Simulation summary

According to r2SCAN meta-GGA, Sr4AgSn3 [Pmm2] has a log-log slope of magnetic moment versus volume of 0.07 and a bulk modulus of elasticity of 32.6 GPa.
At the r2SCAN meta-GGA level, SrCa2Ni [C2/m] shows a log-log slope of magnetic moment versus volume of 1.40 and a bulk modulus of elasticity of 20.2 GPa.
At the r2SCAN meta-GGA level, Zr2Ni2Rh4B [I4/mmm] shows a log-log slope of magnetic moment versus volume of 3.07 and a bulk modulus of elasticity of 221 GPa.
According to r²SCAN+rVV10, Y5Mn2Te2 [Cmcm] has a log-log slope of magnetic moment versus volume of 0.70 and a bulk modulus of elasticity of 59.8 GPa.
According to r2SCAN meta-GGA, ordered Fe3Ge0.5Si0.5 [P4/mmm] has a log-log slope of magnetic moment versus volume of 0.94 and a bulk modulus of elasticity of 147 GPa.
At the r2SCAN meta-GGA level, FePd5S [P4/mmm] shows a log-log slope of magnetic moment versus volume of 0.27 and a bulk modulus of elasticity of 163 GPa.
According to r2SCAN meta-GGA, ScZr2Au3 [Cmmm] has a log-log slope of magnetic moment versus volume of 0.80 and a bulk modulus of elasticity of 130 GPa.
According to r2SCAN meta-GGA, V4Ga3 [I4/mmm] has a log-log slope of magnetic moment versus volume of 3.21 and a bulk modulus of elasticity of 113 GPa.
At the r2SCAN meta-GGA level, Mn2RhCu [Pmm2] shows a log-log slope of magnetic moment versus volume of 0.60 and a bulk modulus of elasticity of 135 GPa.
At the r2SCAN meta-GGA level, EuAgP [P63/mmc] shows a log-log slope of magnetic moment versus volume of 0.02 and a bulk modulus of elasticity of 61.7 GPa.
According to r2SCAN meta-GGA, AgRh(PO4)2 [P-1] has a log-log slope of magnetic moment versus volume of 0.39 and a bulk modulus of elasticity of 62.2 GPa.
According to r2SCAN meta-GGA, NbFeRhPt [Pmmm] has a log-log slope of magnetic moment versus volume of 1.23 and a bulk modulus of elasticity of 230 GPa.
At the r2SCAN meta-GGA level, YCoNiP2 [I-4m2] shows a log-log slope of magnetic moment versus volume of 1.34 and a bulk modulus of elasticity of 152 GPa.
According to r2SCAN meta-GGA, FeCu3Al4 [P4/mmm] has a log-log slope of magnetic moment versus volume of 6.45 and a bulk modulus of elasticity of 135 GPa.
At the r2SCAN meta-GGA level, FeCoPt2 [P4/mmm] shows a log-log slope of magnetic moment versus volume of 0.42 and a bulk modulus of elasticity of 221 GPa.
According to r2SCAN meta-GGA, YMgCo [Cmcm] has a log-log slope of magnetic moment versus volume of 0.75 and a bulk modulus of elasticity of 53.0 GPa.